DFT results

| compound | symmetry | case | theory | cleavage energy E$_{cl}$ [J/m^2] |
|---|---|---|---|---|
| 1T-hafnium disulfide | P-3m1 | two-dimensional crystal, 1-layer-thick film | vdW-DF-cx | 0.36 |
| 3R-tungsten disulfide | - | two-dimensional crystal, 3 monolayers | PET-MAD-S 1.6+D3(BJ) (machine-learned potential) | 0.55 |
| Ge2AsP | Cm | sheet, 2 layers | PBE+D3(BJ) | 0.51 |
| AuAlSe2 | Pmn21 | sheet, 4 layers | PET-MAD-S 1.6+D3(BJ) (machine-learned potential) | 0.40 |